We ran r2SCAN on Al₁₀ZnO₁₆ (R3m) and found that its maximum phonon frequency is 927 cm^-1, its highest zone-center longitudinal optical phonon frequency is 927 cm^-1, its average phonon frequency is 487 cm^-1, its Debye temperature from the first moment of the phonon density of states is 935 K, its widest gap in the phonon density of states is 0 cm^-1 and its ZPE is 90.7 meV atom⁻¹.
We ran r2SCAN on Hf2TlC (P63/mmc) and found that its lattice constant a is 3.329 Å, its lattice parameter c is 14.73 Å, its ρ is 13.47 g/cm³, its ⟨d_NN⟩ is 2.485 Å, its smallest first-neighbour distance of hafnium is 2.267 Å and its maximum first-shell bond length around hafnium is 2.267 Å. Experimentally, it has a = 3.32, c = 14.62 Å (MAX phase) and a density of 13.65 g/cm³ (M2AX (211 MAX phase), theoretical density from lattice parameters).
When MnCaNaO₄ (Cmcm) is calculated with r2SCAN+U, the E_f is -2.2 eV atom⁻¹.
When LiPuH₂F₆ (P2₁/c) is calculated with r2SCAN, the magnetic moment on the plutonium atom is 4.40 μ_B.
We ran r2SCAN+rVV10 on MgH₂P₂O₆·4H₂O (P1̄) and found that its specific heat c_v at 298 K is 1.16 J g⁻¹ K⁻¹.
When Mg₂SeS (P3m1) is calculated with r2SCAN+rVV10, the V/N is 24 Å³ per atom.
When Mg₃Te₂I₂ (P3̄m1) is calculated with r2SCAN, the ρ is 4.51 g/cm³, the signed distance to the hull of all other phases (positive above) is 35 meV atom⁻¹ and the cohesion energy is 2.84 eV atom⁻¹.
We ran r2SCAN+rVV10 on Sr₂Cs₃Cl₇ (I4/mmm) and found that its energy above the convex hull is 35 meV atom⁻¹, its cohesion energy is 3.90 eV atom⁻¹ and its ρ is 3.07 g/cm³.